DFT results

formula	space group	method	result
IrAlNiO₆	P3̄1c, no. 163	r2SCAN+U	electric field gradient asymmetry η at the nickel nucleus 0.00; electric field gradient asymmetry η at the aluminum nucleus 0.00
Rb4InGe3Br12	Im-3m	r2SCAN+rVV10	electric field gradient asymmetry η at the germanium nucleus 0.00; magnitude of e²qQ/h at the Ge site 14.2 MHz; Ge NQR frequency ν_NQR (highest line) 2.36 MHz
HfZrPt	P4/mmm	r²SCAN	electric field gradient asymmetry η at the hafnium nucleus 0.00; electric field gradient (EFG) Vzz at zirconium nuclei 4.21 ×10²¹ V/m²; electric field gradient asymmetry η at the zirconium nucleus 0.00
Ir₆RhFe₅	Cmmm, no. 65	r²SCAN	electric field gradient asymmetry η at the rhodium nucleus 0.99
Au₂NdSi₂	I4/mmm, no. 139	r²SCAN	electric field gradient asymmetry η at the silicon nucleus 0.00
IrLa₂SrBa	P4/mmm, no. 123	r²SCAN	electric field gradient asymmetry η at the barium nucleus 0.00; electric field gradient (EFG) Vzz at strontium nuclei -14.0 ×10²¹ V/m²; electric field gradient asymmetry η at the strontium nucleus 0.00
PaNaRbBr₆	P3̄1c, no. 163	r2SCAN+rVV10	electric field gradient asymmetry η at the bromine nucleus 0.42; magnitude of e²qQ/h at the Br site 55.8 MHz; Br NQR frequency ν_NQR (highest line) 28.7 MHz
PtRhW	I4mm, no. 107	r²SCAN	electric field gradient asymmetry η at the tungsten nucleus 0.00; electric field gradient (EFG) Vzz at rhodium nuclei 4.08 ×10²¹ V/m²; electric field gradient asymmetry η at the rhodium nucleus 0.00
Ru₂Ca₂GeSi	P4mm, no. 99	r²SCAN	electric field gradient asymmetry η at the silicon nucleus 0.00
TlHgO₅P	C2/c, no. 15	r²SCAN	electric field gradient asymmetry η at the thallium nucleus 0.34; electric field gradient (EFG) Vzz at phosphorus nuclei 1.56 ×10²¹ V/m²; electric field gradient asymmetry η at the phosphorus nucleus 0.17
Ta₄Cu₃AgO₁₂	Im3̄, no. 204	r²SCAN	electric field gradient asymmetry η at the tantalum nucleus 0.00; magnitude of e²qQ/h at the Ta site 228 MHz; Ta NQR frequency ν_NQR (highest line) 48.8 MHz; electric field gradient (EFG) Vzz at oxygen nuclei -1.86 ×10²¹ V/m²; electric field gradient asymmetry η at the oxygen nucleus 0.43; magnitude of e²qQ/h at the O site 1.15 MHz
IrRuMgO₆	P3̄1c, no. 163	r²SCAN	electric field gradient asymmetry η at the oxygen nucleus 0.11; magnitude of e²qQ/h at the O site 5.25 MHz; O NQR frequency ν_NQR (highest line) 1.57 MHz
Pt₃LaSi	P4mm, no. 99	r²SCAN	electric field gradient asymmetry η at the lanthanum nucleus 0.00; electric field gradient (EFG) Vzz at silicon nuclei -1.58 ×10²¹ V/m²; electric field gradient asymmetry η at the silicon nucleus 0.00
AuBa₈N₂	C2/c, no. 15	r2SCAN+rVV10	electric field gradient asymmetry η at the nitrogen nucleus 0.86
Cr₂PdSe₄	Fd3̄m, no. 227	r²SCAN	electric field gradient asymmetry η at the selenium nucleus 0.00
BeHg₄Se₅	I4̄, no. 82	r2SCAN+rVV10	electric field gradient asymmetry η at the beryllium nucleus 0.00; magnitude of e²qQ/h at the Be site 0.024 MHz; Be NQR frequency ν_NQR (highest line) 0.012 MHz
Ca₃BaCs₄F₁₂	Im3̄m, no. 229	r²SCAN	electric field gradient asymmetry η at the calcium nucleus 0.00; magnitude of e²qQ/h at the Ca site 3.36 MHz; Ca NQR frequency ν_NQR (highest line) 0.721 MHz
IrLa₂Si₃	P6/mmm, no. 191	r²SCAN	electric field gradient asymmetry η at the silicon nucleus 1
IrV₃Hf₂	R3̄m, no. 166	r²SCAN	electric field gradient asymmetry η at the hafnium nucleus 0.00; electric field gradient (EFG) Vzz at vanadium nuclei -1.68 ×10²¹ V/m²; electric field gradient asymmetry η at the vanadium nucleus 0.82
Pt₆CrW	P4/mmm, no. 123	r²SCAN	electric field gradient asymmetry η at the tungsten nucleus 0.00; electric field gradient (EFG) Vzz at chromium nuclei -1.77 ×10²¹ V/m²; electric field gradient asymmetry η at the chromium nucleus 0.00; magnitude of e²qQ/h at the Cr site 6.42 MHz; Cr NQR frequency ν_NQR (highest line) 3.21 MHz
Ga₂ZnSc	P4/mmm, no. 123	r²SCAN	electric field gradient asymmetry η at the gallium nucleus 0.28; magnitude of e²qQ/h at the Ga site 28.3 MHz; Ga NQR frequency ν_NQR (highest line) 14.3 MHz
LiLaZn2Ge2	P-3m1	r²SCAN	electric field gradient asymmetry η at the zinc nucleus 0.00; magnitude of e²qQ/h at the Zn site 11.8 MHz; Zn NQR frequency ν_NQR (highest line) 3.54 MHz; electric field gradient (EFG) Vzz at germanium nuclei 1.45 ×10²¹ V/m²; electric field gradient asymmetry η at the germanium nucleus 0.00; magnitude of e²qQ/h at the Ge site 6.85 MHz
AgTi2S4	Fd-3m	r²SCAN	electric field gradient asymmetry η at the sulfur nucleus 0.00; magnitude of e²qQ/h at the S site 2.98 MHz; S NQR frequency ν_NQR (highest line) 1.49 MHz
La2Pt3	Cmce	r²SCAN	electric field gradient asymmetry η at the lanthanum nucleus 1; magnitude of e²qQ/h at the La site 24.9 MHz; La NQR frequency ν_NQR (highest line) 4.76 MHz
Sc2PdGa	P4/mmm	r²SCAN	electric field gradient asymmetry η at the gallium nucleus 0.00; magnitude of e²qQ/h at the Ga site 3.25 MHz; Ga NQR frequency ν_NQR (highest line) 1.63 MHz
Ir₇Ho₄Ge₆	Im3̄m, no. 229	r²SCAN	electric field gradient asymmetry η at the germanium nucleus 0.00
PtCa₂SrBa	P4/mmm, no. 123	r²SCAN	electric field gradient asymmetry η at the strontium nucleus 0.00; electric field gradient (EFG) Vzz at calcium nuclei -4.59 ×10²¹ V/m²; magnitude of e²qQ/h at the Ca site 4.53 MHz; Ca NQR frequency ν_NQR (highest line) 0.970 MHz
Cr₂AgTe₄	Fd3̄m, no. 227	r2SCAN+rVV10	electric field gradient asymmetry η at the tellurium nucleus 0.00
NiRuIrPt	P4mm	r²SCAN	electric field gradient asymmetry η at the nickel nucleus 0.00; magnitude of e²qQ/h at the Ni site 3.80 MHz; Ni NQR frequency ν_NQR (highest line) 1.90 MHz; electric field gradient (EFG) Vzz at ruthenium nuclei -1.20 ×10²¹ V/m²; electric field gradient asymmetry η at the ruthenium nucleus 0.00
HfAuN	R3̄m, no. 166	r²SCAN	electric field gradient asymmetry η at the hafnium nucleus 0.00; electric field gradient (EFG) Vzz at nitrogen nuclei 0.33 ×10²¹ V/m²; electric field gradient asymmetry η at the nitrogen nucleus 0.00
HfMnPt6	P4/mmm	r²SCAN	electric field gradient asymmetry η at the hafnium nucleus 0.00; electric field gradient (EFG) Vzz at manganese nuclei 0.48 ×10²¹ V/m²; electric field gradient asymmetry η at the manganese nucleus 0.00